First-principles data

Compound; Space group; Case; Theory; Remark; Result
barium magnesium sulfide (Ba2MgS3); Pnma; free holes; r2SCAN with spin–orbit coupling; -; "maximum S²σ/τ at 300 K 5.7 ×10¹⁰ W/(m K² s); maximum S²σ/τ at 600 K 12 ×10¹⁰ W/(m K² s); maximum S²σ/τ at 900 K 16 ×10¹⁰ W/(m K² s)"
CsCaN3O6; R3; free holes; r2SCAN with spin–orbit coupling; The holes are so heavy that they may hop rather than move in bands, which the calculation assumes; "maximum S²σ/τ at 300 K 13 ×10¹⁰ W/(m K² s); maximum S²σ/τ at 600 K 14 ×10¹⁰ W/(m K² s); maximum S²σ/τ at 900 K 14 ×10¹⁰ W/(m K² s)"
yttrium silver sulfide (YAg3S3); R-3; free holes; r2SCAN with spin–orbit coupling; -; "maximum S²σ/τ at 300 K 23 ×10¹⁰ W/(m K² s); maximum S²σ/τ at 600 K 35 ×10¹⁰ W/(m K² s); maximum S²σ/τ at 900 K 39 ×10¹⁰ W/(m K² s)"
Ca-In compound CaIn2; P63/mmc; free holes; HSE06 with spin–orbit coupling; -; "maximum S²σ/τ at 300 K 0.76 ×10¹⁰ W/(m K² s); maximum S²σ/τ at 600 K 2.0 ×10¹⁰ W/(m K² s); maximum S²σ/τ at 900 K 2.9 ×10¹⁰ W/(m K² s)"
RuAsP; Pmn21; free holes; r2SCAN with spin–orbit coupling; The undoped crystal's own electrons and holes change the coefficient by 10 μV/K or more up to 10¹⁸ per cm³ at 600 K and up to 10¹⁹ at 900 K, and the second set's often at heavier doping and lower temperature too. Those values hang on the gap, and on giving electrons and holes the same relaxation time. r2SCAN usually makes a gap too narrow. HSE06 gives these bands a gap of 0.98 eV; max. power factor/τ (Seebeck magnitude ≥ 100 μV/K, T = 300 K) 28 ×10¹⁰ W/(m K² s)
mercury arsenide (HgAs2); P-3m1; n-type carriers; HSE06 with spin–orbit coupling; -; "max. power factor/τ (Seebeck magnitude ≥ 100 μV/K, T = 300 K) 11 ×10¹⁰ W/(m K² s); max. power factor/τ (Seebeck magnitude ≥ 100 μV/K, T = 600 K) 47 ×10¹⁰ W/(m K² s)"
ordered Mg0.75Zn0.25O; R-3m; n-type carriers; r2SCAN with spin–orbit coupling; -; "maximum S²σ/τ at 300 K 2.5 ×10¹⁰ W/(m K² s); maximum S²σ/τ at 600 K 6.8 ×10¹⁰ W/(m K² s); maximum S²σ/τ at 900 K 12 ×10¹⁰ W/(m K² s)"
BaSCNCl; P21/m; free holes; HSE06 with spin–orbit coupling; -; "maximum S²σ/τ at 300 K 12 ×10¹⁰ W/(m K² s); maximum S²σ/τ at 600 K 27 ×10¹⁰ W/(m K² s); maximum S²σ/τ at 900 K 32 ×10¹⁰ W/(m K² s)"